HSE06 run on Sr3In4O9 [R3] finished: volume of the unit cell (hexagonal axes, Z = 3) = 701.7 Å³
r²SCAN run on CsCO3 [P2_1/c] finished: unit cell volume = 357.0 Å³, number of formula units Z = 4
r²SCAN run on TaVCN [R-3m] finished: unit cell volume (hexagonal axes, Z = 6) = 239.4 Å³
LDA run on Ti3ZrN4 [C2/m] finished: cell volume = 157.2 Å³, number of formula units Z = 2
PBEsol run on CaTl3 [Pm-3m] finished: volume of the conventional unit cell = 108.1 Å³, number of atoms in the cell = 4, volume per atom = 27.03 Å³
LDA+U run on CaAl2GaSi [I4mm] finished: unit cell volume (Z = 2) = 185.1 Å³, volume per atom = 18.51 Å³
PET-OMat-S (machine-learned potential) run on AlIn5Ga2N6As2 [Imm2] finished: cell volume = 544.3 Å³, number of formula units Z = 2
r2SCAN+rVV10 run on La4Sb2Te [I-42d] finished: volume of the conventional unit cell = 897.4 Å³, number of formula units Z = 4, volume per atom = 32.05 Å³
PBEsol run on V4GaS8 [F-43m] finished: volume of the unit cell (Z = 4) = 869.7 Å³
r²SCAN run on YbAs2O4Cl [Pnc2] finished: volume of the unit cell (16 atoms) = 233.0 Å³
r²SCAN run on LuRhSn [P-62m] finished: volume of the unit cell = 180.1 Å³, number of formula units Z = 3, volume per atom = 20.01 Å³
PBEsol run on Mn3RuIn4Sn4 [P4] finished: cell volume V = 232.6 Å³, number of atoms in the cell = 12
MACE-MPA-0 (machine-learned potential) run on Nb2PdNiZn2In2 [P-4m2] (remark: doubtful: it relaxed to a cell whose proportions differ from the given one's by over 8%) finished: cell volume = 133.6 Å³, number of atoms in the cell = 8
PBE run on Na2MgSi [P6_3/mmc] finished: unit cell volume (Z = 2) = 191.2 Å³, volume per atom = 23.90 Å³
r²SCAN run on Au3TlPbSb2 [R-3m] finished: unit cell volume (hexagonal axes) = 561.3 Å³, number of atoms in the cell = 21, volume per atom = 26.73 Å³
SCAN run on SiGe4C [P3m1] finished: volume of the unit cell = 113.1 Å³, number of formula units Z = 1, volume per atom = 18.85 Å³